Computed values

Within hybrid DFT (HSE06), the YAM (011) surface (P2<sub>1</sub>/c) (terminated by O over O and Al, from the bulk band edges) is found to have a conduction band minimum below the vacuum level of 1.1 eV. Within DFT (r2SCAN), Zr<sub>4</sub>Zn<sub>2</sub>O (zirconium zinc oxide) (C2/m) (remark: metallic, and in good metals electrons carry most of the heat) is found to have a κ<sub>el</sub> at 300 K from the Wiedemann–Franz relation of 8.7 W/m·K, a K/μ of 1.83, a longitudinal wave speed c<sub>L</sub> of 5.72 km s⁻¹, a shear sound velocity of 3.22 km s⁻¹, an average elastic wave velocity v<sub>m</sub> of 3.58 km s⁻¹, a T<sub>D</sub> of 410 K and a minimum lattice thermal conductivity κ<sub>min</sub> of 1.0 W/m·K. Within DFT (r2SCAN), intermetallic YNi<sub>9</sub>In<sub>2</sub> (P4/mbm) is found to have an yttrium 4d occupation number per atom of 2.3, a mean energy of the filled yttrium 4d states measured from the Fermi level of -2.78 eV, a nickel 3d occupation number per atom of 8.8, a mean energy of the filled nickel 3d states measured from the Fermi level of -2.12 eV, an indium 5s occupation number per atom of 1.2 and a mean energy of the filled indium 5s states measured from the Fermi level of -6.80 eV. intermetallic Nb<sub>5</sub>Mo<sub>3</sub> (P4/mmm) (P = 4.5 GPa) was studied in WC, where its density of electronic states g(E) within roughly 0.2 eV on either side of the Fermi level equals 0.735 states/eV per atom. an Ag (111)/LaRh<sub>2</sub> (111) stack was studied in r²SCAN+rVV10, where its ideal work of separation equals 2.06 J/m^2, its closest atomic contact across the interface equals 2.65 Å and its Φ(Ag) − Φ(LaRh<sub>2</sub>) equals 1.33 eV. Ac<sub>2</sub>MgTiS<sub>6</sub> (actinium magnesium titanium sulfide) (C2/m) was studied in DFT (r2SCAN), where its atomic volume equals 23 Å^3/atom. intermetallic Au<sub>2</sub>Be (I4/mmm) was studied in DFT (r2SCAN), where its unscreened intraband plasma energy equals 8.67 eV, its minimum principal-axis bare plasma energy ħω_p,min equals 8.57 eV, its lowest plasmon energy equals 13.70 eV, its plasmonic quality factor −ε<sub>1</sub>/ε<sub>2</sub> at 633 nm equals 3.8, its solar energy absorption of an opaque layer equals 17 % and its daylight transmission at 10 nm thickness equals 46 %. Ra<sub>3</sub>CoO<sub>5</sub> (radium cobalt oxide) (I4/mcm) was studied in hybrid DFT (HSE06), where its maximum magnitude of the atomic-sphere moment μ(Co) equals 3.05 Bohr magnetons and its maximum magnitude of the atomic-sphere moment μ(O) equals 0.38 Bohr magnetons. LaYbSe<sub>2</sub>S (Cmc2<sub>1</sub>) (+2.25% axial strain along [010] at fixed cross-section) was studied in DFT (r2SCAN), where its electron effective mass m* equals 0.56 mₑ. Within hybrid DFT (HSE06), a substitutional Ge impurity at the Te site in rock salt tin telluride (Fm-3m) (1 out of 16) is found to have a computed E<sub>LUMO</sub> − E<sub>HOMO</sub> of 0.000 eV. Within r²SCAN+rVV10, C<sub>9</sub>H<sub>6</sub>IN (P2<sub>1</sub>/c) is found to have an E<sub>hull</sub> of 277 meV/atom, an E<sub>coh</sub> of 5.21 eV/atom, a volumetric mass density of 2.17 g/cm³ and a SOC-corrected formation energy of 0.064 eV/atom. Within DFT (r2SCAN), LaCuGe<sub>3</sub> (lanthanum copper germanide) (Cmmm) is found to have a mean Bader charge on lanthanum atoms of 1.47 e, a mean Bader charge on copper atoms of -0.23 e and a mean Bader charge on germanium atoms of -0.41 e. Within PBE+D3, LiCrGe2O6 (P21/c) is found to have an isotropic shear modulus of 57.1 GPa, an isotropic Young's modulus of 145 GPa, an orientation-averaged Poisson's ratio of 0.270, an elastic stiffness coefficient c<sub>11</sub> of 192 GPa, an elastic stiffness coefficient c<sub>12</sub> of 82.6 GPa and an elastic stiffness coefficient c<sub>13</sub> of 70.1 GPa. Within r²SCAN+rVV10, K2NpI6 (R-3) is found to have a potassium 3p occupation number per atom of 6.0, a potassium 3p band centre (filled states only, valence band top at zero) of -12.84 eV, a neptunium 6d occupation number per atom of 2.3, a neptunium 5f occupation number per atom of 4.0, a neptunium 5f band centre (filled states only, valence band top at zero) of -0.56 eV and an iodine 5p occupation number per atom of 5.3. CsMgRuCl<sub>6</sub> (cesium magnesium ruthenium chloride) (P312) was studied in r²SCAN+rVV10, where its Ru–Cl nearest-neighbor distance equals 2.37 Å, its Mg–Cl nearest-neighbor distance equals 2.49 Å and its Cs–Cl nearest-neighbor distance equals 3.41 Å. Within MACE-MPA-0 (machine-learned potential), intermetallic Nb<sub>2</sub>VAu<sub>2</sub> (I4/mmm) is found to have a heat of formation of -0.1 eV/atom. Within DFT (r2SCAN), Y<sub>6</sub>Ge<sub>3</sub>S<sub>14</sub> (P3) is found to have an E<sub>hull</sub> of 27 meV/atom, an E<sub>coh</sub> of 5.05 eV/atom and a volumetric mass density of 4.04 g/cm³. Within r²SCAN with HSE06 band edges, Ni on In's site in AgInS2 (Pna21) (in the growth that favours it most) (remark: further charges may be stable) is found to have a formation energy E<sub>f</sub> of the defect with charge 0 for a Fermi level at the top of the valence band of 0.86 eV, a formation energy E<sub>f</sub> of the defect with charge -1 for a Fermi level at the top of the valence band of 1.81 eV and a formation energy E<sub>f</sub> of the defect with charge -2 for a Fermi level at the top of the valence band of 4.15 eV. K<sub>2</sub>Na<sub>2</sub>OsO<sub>6</sub> (potassium sodium osmium oxide) (C2/m) was studied in r²SCAN shifted to the HSE06 gap, where its computed absorption edge offset above E<sub>g</sub> equals 0.29 eV, its direct absorption edge (α = 10 μm⁻¹) equals 3.32 eV, its direct-transition absorption coefficient α(589 nm) equals 0.00 per μm and its ideal solar cell efficiency η (thickness L = 0.5 μm, direct absorption) equals 6.5 %. Rb<sub>3</sub>Ca<sub>2</sub>F<sub>7</sub> (rubidium calcium fluoride) (I4/mmm) was studied in DD-RSH-CAM with spin-orbit coupling, where its computed band gap equals 12.5 eV. V3MoSe8 (Pm) was studied in r²SCAN+rVV10, where its vanadium 3d occupation number per atom equals 3.8, its mean energy of the filled vanadium 3d states measured from the Fermi level equals -2.14 eV, its molybdenum 4d occupation number per atom equals 5.2, its mean energy of the filled molybdenum 4d states measured from the Fermi level equals -2.75 eV, its selenium 4p occupation number per atom equals 4.3 and its mean energy of the filled selenium 4p states measured from the Fermi level equals -3.10 eV. N on O's site in Ba2LaTaO6 (C2/m) (site 8j at 0.04 0.27 0.31) was studied in r²SCAN with HSE06 band edges (remark: further charges may be stable), where its zero-phonon line energy E<sub>ZPL</sub> for capture of an electron by the defect with charge 0 equals 3.07 eV, its d<sub>FC</sub> (electron capture, initial charge state 0) equals 1.37 eV, its average vibrational quantum for electron capture by a centre of charge 0 equals 43 meV, its Huang–Rhys factor S (lower bound, electron capture, q = 0) equals 31.5 and its vertical emission energy for radiative electron capture by the 0 state equals 1.70 eV. Mg3Pd2Cu (Cmmm) was studied in DFT (r2SCAN), where its Mg–Pd nearest-neighbor distance equals 2.71 Å and its Mg–Cu nearest-neighbor distance equals 2.73 Å. artroeite (PbAl(OH)<sub>2</sub>F<sub>3</sub>) (temperature: 300 K) was studied in r²SCAN+rVV10, where its upper cut-off frequency enclosing 50% of the integrated spectral thermal conductivity κ(ω) for 100 nm grains equals 42 cm⁻¹ and its upper cut-off frequency enclosing 90% of the integrated spectral thermal conductivity κ(ω) for 100 nm grains equals 254 cm⁻¹. Within r²SCAN+rVV10, BaCdPoO (P63mc) is found to have an electron effective mass m* of 0.15 mₑ. Au(H<sub>5</sub>O<sub>2</sub>)(NO<sub>3</sub>)<sub>4</sub>·H<sub>2</sub>O (C2/c) was studied in hybrid DFT (HSE06), where its computed band gap equals 3.9 eV. AgZnGa5 (C2/c) was studied in DFT (r2SCAN), where its EFG tensor eigenvalue V<sub>zz</sub> for Ag equals 1.36 ×10²¹ V/m², its (V<sub>xx</sub> − V<sub>yy</sub>)/V<sub>zz</sub> at the Ag site equals 0.21, its EFG tensor eigenvalue V<sub>zz</sub> for Zn equals 1.72 ×10²¹ V/m², its (V<sub>xx</sub> − V<sub>yy</sub>)/V<sub>zz</sub> at the Zn site equals 0.53, its magnitude of e²qQ/h at the Zn site equals 5.07 MHz and its highest-frequency Zn NQR line equals 1.45 MHz. Within DFT (r2SCAN), intermetallic Ca<sub>2</sub>Ir<sub>2</sub>Sn (C2/c) is found to have an unscreened intraband plasma energy of 1.91 eV, a minimum principal-axis bare plasma energy ħω_p,min of 1.26 eV, a lowest plasmon energy of 12.53 eV, a solar energy absorption of an opaque layer of 53 %, a daylight transmission at 10 nm thickness of 28 % and a hyperbolic bandwidth of 0.00 eV. Within r²SCAN with HSE06's shift, amorphous Hf<sub>0.68</sub>Ti<sub>0.17</sub>Si<sub>0.15</sub>O<sub>2</sub> (remark: a learned potential made the glass) is found to have a computed E<sub>g</sub> (Tauc) of 4.393 eV and a refractive index (633 nm) of 2.059. Within DFT (r2SCAN), KAlSeS (P-1) (43% unlike-species pairs, P-1 ordering) is found to have a heat of formation of -1.4 eV/atom. Within DFT (r2SCAN), intermetallic ZrMn<sub>3</sub>Pd<sub>12</sub> (P4/mmm) is found to have a heat of formation of -0.5 eV/atom. Sm<sub>3</sub>NiAlS<sub>7</sub> (samarium nickel aluminum sulfide) (P6<sub>3</sub>) was studied in DFT (r2SCAN), where its Al–S nearest-neighbor distance equals 2.22 Å, its Ni–S nearest-neighbor distance equals 2.44 Å and its Sm–S nearest-neighbor distance equals 2.81 Å.